According to GGA-PBEsol, MoZr2Mg (space group P4/mmm, no. 123) has a cell volume of 79.71 Å³ and a number of formula units Z of 1.
At the Stillinger-Weber (force field) level, HgZn3SSeTe2 (space group Cm, no. 8) shows a cell volume of 416.8 Å³ and a number of atoms in the cell of 16.
At the rev-vdW-DF2 level, trigonal Bi2Ge2Te5 shows a volume of the conventional unit cell (9 atoms) of 281.2 Å³.
According to GGA-PBE, PtCoGe2 (space group Pmn21, no. 31) has a unit cell volume of 120.9 Å³, a number of atoms in the cell of 8 and a volume per atom of 15.11 Å³.